Calculated properties

[r2SCAN+SOC] monoclinic Sc2AlGaN4 in No. 12: unit-cell volume (16 atoms) = 161.5 Å³
[EAM (force field)] L12 Ag3Au in Pm-3m: unit cell volume (4 atoms) = 67.25 Å³
[DFT-LDA] 1T-platinum(IV) selenide in No. 164: unit cell volume = 60.14 Å³, number of formula units Z = 1
[LAK] rhombohedral La2AgAu in No. 160: unit-cell volume (hexagonal axes) = 396.2 Å³, number of atoms in the cell = 12
[DFT (PBEsol)] orthorhombic SrAg2GeS4 in No. 23: volume of the conventional unit cell = 347.9 Å³, number of atoms in the cell = 16
[DFT (PBEsol)] orthorhombic SrAgAs in No. 71: cell volume V (12 atoms) = 292.9 Å³
[DFT (PBEsol)] tetragonal Cu2ZnPbS4 in No. 121: volume of the conventional unit cell (Z = 2) = 323.8 Å³
[HSE06+D3] La2SnBr2 in R-3m: unit cell volume (hexagonal axes) = 544.3 Å³, number of formula units Z = 3
[GFN1-xTB (tight binding)] orthorhombic Nb3WSe8 in No. 44 (remark: doubtful: this method may have relaxed the cell to another structure than the given one): unit cell volume = 454.6 Å³, number of formula units Z = 2
[PET-OMat-S+D3(BJ) (machine-learned potential)] monoclinic Al3InP2As2 in No. 6: cell volume V (8 atoms) = 181.6 Å³, volume per atom = 22.70 Å³
[HSE06 hybrid DFT] orthorhombic SrB2O4 (strontium metaborate) in No. 66: unit cell volume (28 atoms) = 301.5 Å³, volume per atom = 10.77 Å³
[r2SCAN meta-GGA] tetragonal Ga2Te3 (gallium sesquitelluride) in No. 109: unit-cell volume (Z = 4) = 715.2 Å³, volume per atom = 35.76 Å³
[r2SCAN meta-GGA] orthorhombic Sr2Fe2O5 in No. 46: cell volume = 485.3 Å³, number of atoms in the cell = 36
[r2SCAN meta-GGA] trigonal Sr2ZnCoO2S2 in No. 156: volume of the conventional unit cell = 150.7 Å³, number of atoms in the cell = 8
[r2SCAN meta-GGA] orthorhombic NbMn2Rh3 in No. 65: volume of the unit cell (24 atoms) = 355.9 Å³
[r2SCAN meta-GGA] tetragonal Mg4MnPd5 in No. 123 (remark: not the ground state): conventional cell volume = 155.5 Å³, number of formula units Z = 1
[r2SCAN+rVV10] monoclinic K3Tb2ErS6 in No. 12: unit cell volume (24 atoms) = 609.4 Å³
[DFT (PBE)] cubic Rb2CrF6 in No. 225: cell volume (36 atoms) = 668.2 Å³
[PET-MAD-S 1.6 (machine-learned potential)] monoclinic IrRhAl6 in No. 12: volume of the unit cell = 489.1 Å³, number of atoms in the cell = 32
[DFT (PBEsol)] hexagonal K3AgTe in No. 176: cell volume V = 384.4 Å³, number of atoms in the cell = 10
[r2SCAN meta-GGA] Al4BN5 in R3m: cell volume V (hexagonal axes) = 287.0 Å³, number of formula units Z = 3, volume per atom = 9.567 Å³
[DFT (PBEsol)] monoclinic Na4Zn2FeCuF12 in No. 8: unit-cell volume = 463.1 Å³, number of formula units Z = 2
[HSE06 hybrid DFT] cubic Mn2FeGe in No. 216 (remark: doubtful): volume of the conventional unit cell = 241.5 Å³, number of atoms in the cell = 16, volume per atom = 15.09 Å³
[HSE06 hybrid DFT] skutterudite LaOs4Sb12: cell volume V (34 atoms) = 807.2 Å³, volume per atom = 23.74 Å³